Q: What does HSE06 + SOC give for holes in InBF4 (space group Pmn21)?
A: The highest power factor over relaxation time (300 K) is 27 ×10¹⁰ W/(m K² s), the highest power factor over relaxation time (600 K) is 40 ×10¹⁰ W/(m K² s) and the highest power factor over relaxation time (900 K) is 43 ×10¹⁰ W/(m K² s).

Task: estimate the r2SCAN + SOC result for electrons in RbAuTe (space group Pmma) (remark: The undoped crystal's own electrons and holes change the coefficient by 10 μV/K or more up to 10¹⁸ per cm³ at 900 K, and the second set's often at heavier doping and lower temperature too. Those values hang on the gap, and on giving electrons and holes the same relaxation time. r2SCAN usually makes a gap too narrow. HSE06 gives these bands a gap of 1.40 eV).
Answer: highest power factor over relaxation time (300 K) 4.2 ×10¹⁰ W/(m K² s), highest power factor over relaxation time (600 K) 11 ×10¹⁰ W/(m K² s) and highest power factor over relaxation time (900 K) 19 ×10¹⁰ W/(m K² s)

Task: estimate the HSE06 + SOC result for electrons in W2SeS3 (space group Pm).
Answer: highest power factor over relaxation time (300 K) 17 ×10¹⁰ W/(m K² s), highest power factor over relaxation time (600 K) 52 ×10¹⁰ W/(m K² s) and highest power factor over relaxation time (900 K) 88 ×10¹⁰ W/(m K² s)

Q: What does HSE06 + SOC give for holes in YNaS₂ (space group R3̄m, no. 166)?
A: The highest power factor over relaxation time (300 K) is 15 ×10¹⁰ W/(m K² s), the highest power factor over relaxation time (600 K) is 41 ×10¹⁰ W/(m K² s) and the highest power factor over relaxation time (900 K) is 63 ×10¹⁰ W/(m K² s).

Q: What does r2SCAN + SOC give for holes in SrCaP2 (space group P-62m) (remark: The undoped crystal's own electrons and holes change the coefficient by 10 μV/K or more up to 10¹⁹ per cm³ at 900 K, and the second set's often at heavier doping and lower temperature too. Those values hang on the gap, and on giving electrons and holes the same relaxation time. r2SCAN usually makes a gap too narrow. HSE06 gives these bands a gap of 1.11 eV)?
A: The highest power factor over relaxation time (300 K) is 6.1 ×10¹⁰ W/(m K² s), the highest power factor over relaxation time (600 K) is 16 ×10¹⁰ W/(m K² s) and the highest power factor over relaxation time (900 K) is 26 ×10¹⁰ W/(m K² s).

Q: What does r2SCAN + SOC give for holes in MoSb₂O₆ (space group P1̄, no. 2)?
A: The highest power factor over relaxation time (300 K) is 11 ×10¹⁰ W/(m K² s), the highest power factor over relaxation time (600 K) is 16 ×10¹⁰ W/(m K² s) and the highest power factor over relaxation time (900 K) is 17 ×10¹⁰ W/(m K² s).

Task: estimate the HSE06 + SOC result for electrons in NaBaSbS3 (space group P21/c).
Answer: highest power factor over relaxation time (300 K) 9.8 ×10¹⁰ W/(m K² s), highest power factor over relaxation time (600 K) 21 ×10¹⁰ W/(m K² s) and highest power factor over relaxation time (900 K) 30 ×10¹⁰ W/(m K² s)

Task: estimate the r2SCAN + SOC result for electrons in GaCu₂BSe₄ (space group I4̄, no. 82).
Answer: highest power factor over relaxation time (300 K) 4.1 ×10¹⁰ W/(m K² s), highest power factor over relaxation time (600 K) 15 ×10¹⁰ W/(m K² s) and highest power factor over relaxation time (900 K) 30 ×10¹⁰ W/(m K² s)